{"formula": "Al3CoMg3Ge2", "sg": "P-62m", "xc": "r2SCAN meta-GGA", "L*": 83, "color coordinate a*": -2, "colour coordinate b*": -1, "C* (CIELAB color)": 2}
{"formula": "TbSm2Cs3Se6", "sg": "C2/m", "xc": "r2SCAN+rVV10 shifted to the HSE06 gap", "remark": "4f levels left out", "direct absorption edge (α = 1 μm⁻¹) [eV]": 3.20, "calculated excess of the optical onset over the energy gap [eV]": 0.64, "direct absorption edge (α = 10 μm⁻¹) [eV]": 3.30, "α at 589 nm (direct transitions only) [per μm]": 0.00, "ideal solar cell efficiency for a 0.5 μm thick absorber with direct absorption only [%]": 2.2}
{"formula": "Ag2CaGe2", "sg": "P4/nmm", "xc": "r2SCAN meta-GGA", "average Bader charge of Ca [e]": 1.44, "average Bader charge of Ag [e]": -0.42, "average Bader charge of Ge [e]": -0.31}
{"formula": "Bi", "sg": "Cmcm", "xc": "r2SCAN+rVV10", "imaginary dielectric function ε2 (interband only) at 3 eV": 9.8, "imaginary dielectric function ε2 (interband only) at 5 eV": 2.5}